First-principles data

Task: estimate the r2SCAN meta-GGA result for K2MgSn in No. 194.
Answer: density 2.52 g/cm³, energy above competing phases 12 meV/atom and cohesive energy 1.90 eV/atom

Q: What does r2SCAN meta-GGA give for BaIn11Sn in No. 12?
A: The volume is 28 Å³/atom.

Q: What does r²SCAN+rVV10 give for an I41/amd zirconium silicate (100)/P42/mnm titanium dioxide (110) stack?
A: The work of separation is 0.694 J/m², the shortest distance across is 2.10 Å and the interface dipole is -0.564 eV.

Q: What does r²SCAN+rVV10 give for Ba5TeSe4 in Immm?
A: The elastic constant (C44) is 14.8 GPa, the elastic constant (C55) is 39.3 GPa and the elastic constant (C66) is 15.0 GPa.

Q: What does r2SCAN meta-GGA give for Sc5Ir2Ga5 in Immm?
A: The states at the Fermi level is 0.61 per eV per atom.

Task: estimate the r2SCAN meta-GGA result for full-Heusler Co2MnAl.
Answer: mean on site force constant (Co) 185 N/m, mean on site force constant (Mn) 207 N/m and mean on site force constant (Al) 178 N/m

Task: estimate the Meep, on r²SCAN+rVV10 result for PtSbTe in P213.
Answer: wire-grid extinction ratio at 193 nm 16.9 dB and wire-grid transmittance at 193 nm 29 %

Task: estimate the r²SCAN+U result for CaNiScO4 in No. 2.
Answer: energy of formation -2.7 eV/atom

Q: What does r2SCAN meta-GGA give for Mn3Hg in No. 115?
A: The energy of formation is 0.1 eV/atom.

Task: estimate the r2SCAN meta-GGA result for Ta3GaSi in No. 65.
Answer: shear modulus 127 GPa and Young's modulus 318 GPa

Task: estimate the r²SCAN+rVV10 result for La3CoBi in No. 140.
Answer: interband ε2 (3 eV) 16 and interband ε2 (5 eV) 8.3

Task: estimate the GGA-PBEsol result for Ba2MnAs2O8 in No. 2.
Answer: largest spin moment on one atom 4.140 μB

Q: What does r2SCAN meta-GGA give for LuCd2 in No. 191?
A: The absorption of a small sphere in water (400 to 700 nm) is 22 μm²/μm³ and the absorption of a small sphere in water (700 to 1350 nm) is 5.9 μm²/μm³.

Task: estimate the AM05 result for CaTi2Ga4 in I4/mmm.
Answer: volume 17 Å³/atom

Q: What does HSE06 hybrid DFT give for RbCd4P3 in No. 123?
A: The calculated least direct gap is 1.06 eV.

Q: What does r²SCAN+rVV10 give for Hg2CdZnSeS3 in No. 1?
A: The volume is 24 Å³/atom.

Q: What does Boltzmann equation in r²SCAN+U give for sodium cuprate(III) in No. 59 (temperature: 300)?
A: The mean width of the phonons, as a share of their frequency, in r2SCAN+U at 300 K is 12.9 %.

Task: estimate the a dielectric-dependent hybrid + SOC result for the Bi0.5La0.5ScO3/strontium hafnate heterojunction on a (001) KTa0.25Sb0.75O3 substrate.
Answer: hole barrier from the first layer into the second 1.364 eV, calculated first layer's gap 3.796 eV and calculated second layer's gap 6.290 eV

Task: estimate the r2SCAN meta-GGA result for Mg2Pd9Sn in I4mm.
Answer: permittivity at 633 nm (ε1) -10 and permittivity at 633 nm (ε2) 19

Q: What does r²SCAN+U give for mercury titanate in No. 148?
A: The energy of formation is -2.1 eV/atom.

Q: What does r²SCAN+rVV10 give for InGa3Sb4 in No. 215?
A: The volume is 30 Å³/atom.

Q: What does HSE06+BSE give for CaZr2TeO8 in No. 65 (biaxial ε_∥ = -3%, (001) plane)?
A: The binding energy of the lowest direct exciton is 0.746 eV and the refractive index at 589 nm with excitons is 2.046.

Q: What does r²SCAN+rVV10 give for hafnium disulfide in No. 166?
A: The electron density of states mass is 1.8 m_e, the effective density of conduction states at 300 K is 6.1e+19 per cm³, the distance to the next conduction band is 0.17 eV, the hole mass is 0.85 m_e, the hole density of states mass is 3.0 m_e and the effective density of valence states at 300 K is 1.3e+20 per cm³.

Task: estimate the r2SCAN meta-GGA result for Li8As2Te in No. 166.
Answer: volume 18 Å³/atom